Ca4BiAsO (space group I4mm) / r²SCAN / volume per atom: 24.8 Å³ per atom
MgIrF6 (space group P312) / r2SCAN shifted to the HSE06 gap / theoretical E_onset − Eg: 0.01 eV / direct absorption onset at α = 10 μm⁻¹: 3.23 eV / direct optical absorption coefficient α at λ = 589 nm: 0.00 per μm / photovoltaic efficiency limit of a 0.5 μm film from direct optical transitions: 5.5 %